Calculated properties

With r2SCAN, we obtain for Ca₂(SO₄)(OH)₂ (No. 15) a H–O nearest-neighbor distance of 0.97 Å, a S–O nearest-neighbor distance of 1.47 Å and a Ca–O nearest-neighbor distance of 2.31 Å.
With r2SCAN, we obtain for Y2Co2In (Immm) a lowest Γ-point phonon frequency excluding acoustic modes (imaginary reported as negative) of 114.0 cm^-1.
Calculations on Sn at the Si position in V₃Mn₄Si (No. 166) (1 in 4) with SevenNet-l3i5 (machine-learned potential) yield a ΔE_sub of 2.12 eV.
With r2SCAN+U, we obtain for Magnéli phase V₉O₁₇ an O vacancy formation energy E_vac at the surface of 2.98 eV.
With r2SCAN with HSE06 band edges, we obtain for N on O's site in Aurivillius-phase SrBi2Ta2O9 (Cmc21) (site 8b at 0.16 0.32 0.48, in the growth that favours it most) (remark: further charges may be stable) a formation energy with the Fermi level at midgap of 3.39 eV.
Calculations on Ta₄Au (No. 69) with AM05 yield a calculated band gap of 0.00 eV.
With r2SCAN with HSE06 band edges, we obtain for Zr at the La position in La₃SbO₃ (No. 12) (site 4i at 0.13 0 0.9, in the growth that favours it most) (remark: further charges may be stable) a defect formation energy of the 0 charge state for E_F at the valence band edge of 1.19 eV, a defect formation energy of the -1 charge state for E_F at the valence band edge of 2.05 eV, a defect formation energy of the -2 charge state for E_F at the valence band edge of 2.81 eV and a defect formation energy of the -3 charge state for E_F at the valence band edge of 3.75 eV.
With r2SCAN, we obtain for MgMnS₂ (No. 160) a ∂E_g/∂p of -51.9 meV/GPa, a calculated V(dE_g/dV) of 3.14 eV, a calculated direct band gap deformation potential ∂E_g,dir/∂ln V of 3.05 eV, a d(log moment)/d(log volume) of 0.16 and an inverse volume compressibility of 60.5 GPa.
Calculations on MgAu₄Zn₅ (No. 12) with r2SCAN yield a Fermi-level density of states g(E_F) in the presence of SOC of 0.24 per eV per atom.
Calculations on MgRuGa (I4mm) with PET-MAD-S 1.6 (machine-learned potential) yield an isotropic shear modulus μ (Hill approximation) of 64.95 GPa, a VRH-averaged elastic modulus E of 154.2 GPa, an elastic tensor component C11 of 182.0 GPa, an elastic tensor component C12 of 72.05 GPa, an elastic tensor component C13 of 44.26 GPa and an elastic tensor component C33 of 98.41 GPa.
Calculations on CoNi₂CuN (No. 123) with r2SCAN yield an optical reflectivity R at 450 nm of 33 %, an optical reflectivity R at 550 nm of 44 %, an optical reflectivity R at 633 nm of 48 % and an optical reflectivity R at 650 nm of 49 %.
With HSE06 with spin–orbit coupling, we obtain for hole-type charge carriers in cadmium metagermanate ilmenite a maximum PF/τ at 300 K of 42 ×10¹⁰ W/(m K² s), a maximum PF/τ at 600 K of 52 ×10¹⁰ W/(m K² s) and a maximum PF/τ at 900 K of 56 ×10¹⁰ W/(m K² s).
With HSE06, we obtain for NbRu₄Al₃ (No. 139) (remark: doubtful: it includes the strain energy of another functional's geometry) a ΔH_f of -0.88 eV/atom.
With AM05, we obtain for Cd₄SnTe₅ (No. 139) (remark: doubtful: it includes the strain energy of another functional's geometry) a ΔH_f of -0.25 eV/atom.
Calculations on In₃₁SnN₃₂ (No. 221) with r2SCANh yield a density ρ of 8.54 g/cm^3 and a decomposition energy (negative if stable) of 184 meV per atom.
With r2SCAN+rVV10 with HSE06 band edges, we obtain for the O self-interstitial in WO(P₂O₇) (No. 12) a ZPL of the conduction-band-to-defect transition (initial charge state +1) of 2.36 eV, a Franck–Condon shift for electron capture at charge +1 of 1.32 eV, a mean energy of the phonons coupled to electron capture by a center of charge +1 of 87 meV, a HR factor S, lower limit (e⁻ capture, charge state +1) of 15.1 and a free-to-bound emission peak (radiative electron capture, initial q = +1) of 1.04 eV.
Calculations on the (11-20) surface of FeCo7 (P-6m2) (3.7 Å film) with PBEsol+DMFT yield a largest persistent d-electron local moment in the paramagnet of 2.737 Bohr magnetons and a largest instantaneous d-electron local moment of 2.891 Bohr magnetons.
Calculations on Sr₆ZrO₈ (No. 225) with r2SCAN yield an a-axis length of 10.14 Å, a density ρ of 4.738 g/cm^3 and an average nearest-neighbour interatomic distance of 2.352 Å.
Calculations on strontium zincate (SrZnO₂) (No. 33) with r2SCAN yield a Fröhlich polaron constant α of conduction electrons of 1.57, an E_b (electron polaron) of 93 meV, a conduction-band polaron mass of 0.48 mₑ, a Fröhlich α (holes) of 8.34 and an average longitudinal optical (LO) phonon energy of 58 meV.
With Stillinger-Weber (force field), we obtain for CdZn₂Se₃ (No. 9) a cell volume per atom of 24.3 A^3/atom.
Calculations on SrNiIn₄ (No. 63) with r2SCAN yield a r.m.s. amplitude of vibration of indium parallel to the a axis at 298 K of 0.107 Å, a b-axis RMS displacement of In at 298 K of 0.106 Å and an rms vibrational amplitude of indium in the c direction at 298 K of 0.114 Å.
Calculations on non-crystalline TaSiMgOxNy (Ta:Si:Mg = 45:37:18, O:N = 74:26) with HSE06 (remark: a learned potential made the glass) yield a calculated electronic band gap taking tail states into account of 3.717 eV.
Calculations on Ag₇Au₈As (No. 139) with r2SCAN yield a ΔH_f of -0.02 eV/atom.
With r2SCAN+rVV10 with HSE06 band edges, we obtain for the WSe₂(0001)/InAs(111)A heterojunction a VBO (WSe₂ relative to InAs) of -0.719 eV and a CBO (WSe₂ relative to InAs) of 0.405 eV.
Calculations on Li₂FeTeO₆ (No. 1) with r2SCAN+U yield an electron DOS effective mass of 7.4 mₑ, a N_C (300 K) of 5.1e+20 cm^-3, an energy distance to the next-lowest conduction band with the same spin orientation of 1.66 eV, a hole effective mass m_h* of 7.5 mₑ, a hole DOS effective mass of 11 mₑ and a N_v at 300 K of 8.7e+20 cm^-3.
With PBEsol, we obtain for Pb₂NbIrO₆ (No. 225) a density ρ of 10.42 g/cm^3, an average nearest-neighbour interatomic distance of 2.150 Å, an a-axis length of 7.975 Å and a mean distance d_avg of the 12 nearest atoms from the Pb site of 2.820 Å.
With r2SCAN shifted to the HSE06 gap, we obtain for Cs₂LiLaF₆ (No. 225) an absorption threshold for vertical transitions at α = 10 μm⁻¹ of 9.86 eV, a direct optical absorption coefficient α at λ = 589 nm of 0.00 per μm and an ideal solar cell efficiency for a 0.5 μm thick absorber with direct absorption only of 0.0 %.
Calculations on KCuCoCl₅ (No. 15) with r2SCAN+U+rVV10 shifted to the HSE06 gap yield a refractive index (589 nm, nearly ⊥ bc plane) of 1.78, a refractive index at 589 nm for light polarized along b of 1.96 and a n at 589 nm along the indicatrix axis 4° from the crystallographic c axis of 2.31.
Calculations on La4Ir2Sn3Ge2 (C2/m) with r2SCAN yield a Ge 4p partial density of states at the Fermi level per eV per Ge atom of 0.28.
Calculations on a N–C defect pair (N_Si–C_Si) in elemental silicon (Si) with HSE06 yield a total magnetization for charge state q = 0 of 1 Bohr magnetons and a total magnetization for charge state q = -1 of 0 Bohr magnetons.
With PBEsol, we obtain for CrAu₈ (No. 139) a magnetic moment per atom of 0.47 μ_B/atom.
With r2SCAN, we obtain for SrYCoO₄ (No. 107) a powder d_eff of 15.2 pm/V, a maximum SHG coefficient d for parallel pump and harmonic polarizations of 18.0 pm/V and a Miller coefficient of 0.135 pm/V.